Computed values

La3Bi2Se, (10-10) film, about 12 Å thick (on the ordered crystal's own axes), with As for the outermost Bi / DFT (r2SCAN) / work function 2.95 eV
NaY2PaS6 in R3 / r²SCAN+rVV10 / hole mass (in the ab plane) 4.3 m_e / hole mass (along c) 6.1 m_e
CsAgSe in Cmcm, no. 63 / r²SCAN+rVV10 / distance to the next valence band 0.00 eV
C3H5N3O5Sr in Ima2, no. 46 / r²SCAN+rVV10 / volume 9.0 Å³/atom
RhGa2 in Pnma, no. 62 / DFT (r2SCAN) / elastic constant (C44) 96.1 GPa / elastic constant (C55) 85.7 GPa / elastic constant (C66) 98.0 GPa
Sr2AgO4 in I4/mmm, no. 139 / hybrid DFT (HSE06) / calculated band gap 0.00 eV
FePd6Co in P4/mmm, no. 123 / PBEsol+DMFT / largest lasting moment of a d shell in the paramagnet 3.001 μB / largest instantaneous moment of a d shell 3.112 μB
Dy4O4(BO3)Cl in P21/c / r²SCAN shifted to the HSE06 gap / refractive index at long wavelengths 1.87 / electronic permittivity 3.50 / refractive index at 589 nm 1.90 / birefringence at long wavelengths 0.046 / birefringence at 589 nm 0.049 / Abbe number 53